CdCaBaPAs in Cmc21
functional: r2SCAN meta-GGA
unit-cell volume (20 atoms): 554.1 Å³

chalcopyrite magnesium silicon phosphide in I-42d
functional: AM05
volume of the conventional unit cell: 337.5 Å³
number of atoms in the cell: 16

scheelite hafnium germanate
functional: PET-OMat-S (machine-learned potential)
unit-cell volume: 253.1 Å³
number of formula units Z: 4

Ni4Li2TeO8 in I4/mmm
functional: r2SCAN+U
volume of the unit cell (Z = 2): 297.6 Å³

ZrSc2CdO in P4/mmm
functional: mBEEF
unit cell volume (Z = 1): 88.27 Å³
volume per atom: 17.65 Å³

L12 Cu3Au in Pm-3m
functional: EAM (force field)
unit cell volume (4 atoms): 52.11 Å³

FeZnLuO4 in R3m
functional: r2SCAN+U
unit cell volume (hexagonal axes, Z = 3): 255.2 Å³

gadolinium aluminate in P63/mmc
functional: r2SCAN meta-GGA
conventional cell volume: 121.8 Å³
number of formula units Z: 2

BiCuRb5Sb in R3m
functional: PET-OMat-S+D3(BJ) (machine-learned potential)
unit cell volume (hexagonal axes): 953.0 Å³
number of atoms in the cell: 24

SnIn6Mg2 in Fmmm
functional: r2SCAN+rVV10
unit-cell volume (Z = 4): 879.5 Å³

Ga3In3PAs5 in Pmm2
functional: PET-OMAD-S (machine-learned potential)
conventional cell volume (Z = 1): 299.1 Å³

AgCa in Cmcm
functional: PET-MAD-S 1.6 (machine-learned potential)
cell volume: 214.3 Å³
number of atoms in the cell: 8